Computed values

r2SCAN+rVV10 predicts that Nb3VTe8 (space group R-3m) has a distance to the convex hull of 43 meV/atom, a cohesive energy (E_coh) of 4.28 eV/atom, a density of states at the Fermi energy of 0.32 per eV per atom, a Sommerfeld constant without mass enhancement of 9.1 mJ/(mol K²), a D_calc of 6.77 g/cm^3 and a ΔHf (incl. SOC) of -0.500 eV/atom.

PET-OMat, harmonic, at constant volume, on a structure that the potential relaxed and DFT didn't predicts that GdZrO4 (space group C2/m) has a harmonic heat capacity at 298 K by a learned potential of 118.8 J/(mol K).

DFT-r2SCAN predicts that BaMg6In4 (space group P-6m2) has a distance to the convex hull of 9 meV/atom, a cohesive energy (E_coh) of 2.26 eV/atom, a density of states at the Fermi energy of 0.29 per eV per atom, a Sommerfeld constant without mass enhancement of 7.5 mJ/(mol K²) and a D_calc of 4.34 g/cm^3.

DFT-r2SCAN gives Mg2Fe3Sn (space group R-3m) a distance to the convex hull of 230 meV/atom, a cohesive energy (E_coh) of 3.35 eV/atom, a density of states at the Fermi energy of 0.71 per eV per atom, a Sommerfeld constant without mass enhancement of 9.96 mJ/(mol K²), a D_calc of 5.62 g/cm^3 and a ΔHf (incl. SOC) of 0.099 eV/atom.

DFT-r2SCAN predicts that Mo2CoIr (space group Pmm2) has a distance to the convex hull of 95 meV/atom, a cohesive energy (E_coh) of 5.85 eV/atom, a density of states at the Fermi energy of 0.78 per eV per atom, a Sommerfeld constant without mass enhancement of 7.40 mJ/(mol K²), a D_calc of 13.1 g/cm^3 and a ΔHf (incl. SOC) of -0.077 eV/atom.

DFT-r2SCAN gives LaIrO4 (space group P2_1/c) a distance to the convex hull of 37 meV/atom, a cohesive energy (E_coh) of 5.79 eV/atom, a density of states at the Fermi energy of 0.25 per eV per atom, a Sommerfeld constant without mass enhancement of 3.60 mJ/(mol K²), a D_calc of 8.24 g/cm^3 and a ΔHf (incl. SOC) of -2.078 eV/atom.

r2SCAN+rVV10 gives AuSn2Sb (space group R3m) a distance to the convex hull of 139 meV/atom, a cohesive energy (E_coh) of 3.34 eV/atom, a density of states at the Fermi energy of 0.26 per eV per atom, a Sommerfeld constant without mass enhancement of 2.44 mJ/(mol K²), a D_calc of 7.30 g/cm^3 and a ΔHf (incl. SOC) of 0.051 eV/atom.

DFT-r2SCAN gives Ba6Zn2In (space group Immm) a distance to the convex hull of 33 meV/atom, a cohesive energy (E_coh) of 2.17 eV/atom, a density of states at the Fermi energy of 0.67 per eV per atom, a Sommerfeld constant without mass enhancement of 14.31 mJ/(mol K²) and a D_calc of 4.41 g/cm^3.

DFT-r2SCAN predicts that Ca2Co5Si4 (space group Fmmm) has a distance to the convex hull of 83 meV/atom, a cohesive energy (E_coh) of 4.64 eV/atom, a density of states at the Fermi energy of 0.32 per eV per atom, a Sommerfeld constant without mass enhancement of 8.4 mJ/(mol K²) and a D_calc of 4.99 g/cm^3.

PBEsol+DMFT gives the Co6Cu(001) surface (space group C2/m) (thickness t = 14.7 Å) a Sommerfeld parameter γ of 135.45 mJ/(mol K²).

r2SCAN+rVV10 predicts that AgAuTe2S2 (space group P2/c) has a distance to the convex hull of 64 meV/atom, a cohesive energy (E_coh) of 3.05 eV/atom, a density of states at the Fermi energy of 0.04 per eV per atom, a Sommerfeld constant without mass enhancement of 0.54 mJ/(mol K²), a D_calc of 7.09 g/cm^3 and a ΔHf (incl. SOC) of -0.030 eV/atom.

PBEsol+DMFT gives La3RuSi (space group Pm-3m) a Sommerfeld parameter γ of 6.750 mJ/(mol K²).